First-principles data

When rubidium hafnium tantalum nitride (Rb2Hf5TaN9) (space group Cm, no. 8) is calculated with r2SCAN, the density is 8.84 g/cm³ and the energy above competing phases is 6 meV/atom.

When BaMg2In2N4 (space group P63/mmc) is calculated with r2SCAN, the density is 5.62 g/cm³, the energy above competing phases is 180 meV/atom and the cohesive energy is 3.69 eV/atom.

We ran r2SCAN+rVV10 on Hf0.74Mg0.19Al0.07O1.775 glass (remark: a learned potential made the glass) and found that its density is 8.412 g/cm³, its Young's modulus is 156 GPa, its mean coordination of the cations is 6.01, its mean bond length is 2.083 Å and its formation energy is -3.59 eV/atom.

We ran r2SCAN+rVV10 on Li2MgSbSe4Tl (space group P3m1, no. 156) and found that its density is 5.03 g/cm³ and its cohesive energy is 3.27 eV/atom.